Calculated properties

At the HSE06 hybrid DFT level, the point defect Sn_Hf in O66.67Hf33.33 glass (remark: this method missed its lab check; a learned potential made the glass; only 2 of 6 sites gave a value) shows a standard deviation over sites of the vertical level above valence band (charge 0 to -1) of 0.06 eV.
According to HSE06 hybrid DFT, the point defect Ni_i in O60Al40 glass (remark: this method missed its lab check; a learned potential made the glass) has a standard deviation over sites of the vertical level above valence band (charge +3 to +2) of 0.35 eV, a standard deviation over sites of the vertical level above valence band (charge +2 to +1) of 0.34 eV, a standard deviation over sites of the vertical level above valence band (charge +1 to +2) of 0.21 eV and a standard deviation over sites of the vertical level above valence band (charge 0 to +1) of 0.29 eV.
At the HSE06 hybrid DFT level, the point defect Mn_Si in N57.14Si42.86 glass (remark: this method missed its lab check in oxides; a learned potential made the glass) shows a standard deviation over sites of the vertical level above valence band (charge +1 to 0) of 0.68 eV, a standard deviation over sites of the vertical level above valence band (charge 0 to -1) of 0.19 eV, a standard deviation over sites of the vertical level above valence band (charge -1 to 0) of 0.15 eV, a standard deviation over sites of the vertical level above valence band (charge -1 to -2) of 0.18 eV and a standard deviation over sites of the vertical level above valence band (charge -2 to -1) of 0.21 eV.
At the HSE06 hybrid DFT level, the point defect Mo_Hf in O66.67Hf16.67Si16.67 glass (remark: this method missed its lab check; a learned potential made the glass) shows a standard deviation over sites of the vertical level above valence band (charge +2 to +1) of 0.39 eV, a standard deviation over sites of the vertical level above valence band (charge +1 to +2) of 0.27 eV, a standard deviation over sites of the vertical level above valence band (charge +1 to 0) of 0.16 eV, a standard deviation over sites of the vertical level above valence band (charge 0 to +1) of 0.24 eV, a standard deviation over sites of the vertical level above valence band (charge 0 to -1) of 0.31 eV and a standard deviation over sites of the vertical level above valence band (charge -1 to 0) of 0.34 eV.
At the HSE06 hybrid DFT level, the point defect P_O in O60Ga40 glass (remark: this method missed its lab check; a learned potential made the glass; often inside a band) shows a standard deviation over sites of the vertical level above valence band (charge 0 to -1) of 0.34 eV.